Simulation summary

Q: What does rSCAN give for Co3Ni [P-6m2, No. 187]?
A: The net moment per formula unit is 5.88 μB.

Task: estimate the DFT (r2SCAN) result for Lu2IrGe2 [C2/m].
Answer: net moment per formula unit 0.00 μB

Q: What does DFT (r2SCAN) give for CaPd4P2 [P42/mnm, No. 136]?
A: The net moment per formula unit is 0.00 μB.

Task: estimate the DFT (r2SCAN) result for InZrS2 [P-3m1].
Answer: net moment per formula unit 0.00 μB

Q: What does DFT (r2SCAN) give for ScGaO3 [P63cm, No. 185]?
A: The net moment per formula unit is 0.00 μB.

Q: What does DFT (r2SCAN) give for Ti5ON4 [I4/m, No. 87]?
A: The net moment per formula unit is 0.00 μB.

Task: estimate the r2SCAN+rVV10 result for V3Fe2RuSb3 [Imm2].
Answer: net moment per formula unit 0.00 μB

Task: estimate the DFT-PBE result for MnCo3 [Pmm2, No. 25] (remark: doubtful; another spin order may be lower).
Answer: net moment per formula unit 1.71 μB

Task: estimate the PW91 result for NbMn2 [P63/mmc].
Answer: net moment per formula unit 0.00 μB

Task: estimate the DFT (r2SCAN) result for rhombohedral DyOF (remark: 4f moments left out).
Answer: net moment per formula unit 0.00 μB

Q: What does r2SCAN+rVV10 give for RbMn2Zn2As3 [P4mm, No. 99]?
A: The net moment per formula unit is 0.00 μB.

Task: estimate the DFT (r2SCAN) result for Ba3Ag2Ge2Te [R-3m, No. 166].
Answer: net moment per formula unit 0.74 μB